Simulation summary

| Compound | Space group | Case | Functional | Theoretical band gap with spin-orbit coupling [eV] | measured |
|---|---|---|---|---|---|
| Sr$_2$Rh$_4$GeBi$_3$ | P$\bar{4}$m2, #115 | - | r²SCAN | 0.00 | - |
| GaPtFeTi | F$\bar{4}$3m, #216 | - | r²SCAN | 0.00 | - |
| Sn$_7$Zr$_{24}$TeO$_{64}$ | P$\bar{4}$3m, #215 | - | HSE | 3.76 | - |
| Mg4In3Bi2 | P-1 | - | r²SCAN+rVV10 | 0.00 | - |
| AuPt$_2$Y | I4/mmm, #139 | - | r²SCAN | 0.00 | - |
| theta-TaN | P-6m2 | - | HSE | 0.00 | TaN (ε, hexagonal, P-62m): band gap 0 eV (a metal, no gap) |
| CaRuSb | P4/nmm | - | r²SCAN | 0.00 | - |
| Ba3Cu2Sb4 | C2/m | - | HSE | 0.00 | - |
| Ga$_2$Ir$_3$Sr | P6/mmm, #191 | - | r²SCAN | 0.00 | - |
| CuGa$_x$B$_{1-x}$S$_2$ (x = 0.75) | I$\bar{4}$2d, #122 | random-alloy phase | HSE | 2.51 | - |
| Ba$_3$V$_{0.5}$Nb$_{1.5}$O$_8$ | R$\bar{3}$m, #166 | random-alloy phase | HSE | 5.63 | - |
| PtPdHf | P$\bar{3}$m1, #164 | - | r²SCAN | 0.00 | - |
| In$_4$PtPd$_3$ | R3, #146 | - | r²SCAN | 0.00 | - |
| Zn$_4$Pd$_{15}$Sb | P4/mmm, #123 | - | r²SCAN | 0.00 | - |
| Sr2Pd4SbAs3 | P-4m2 | - | HSE | 0.00 | - |
| PtY$_2$S | R$\bar{3}$m, #166 | - | r²SCAN | 0.00 | - |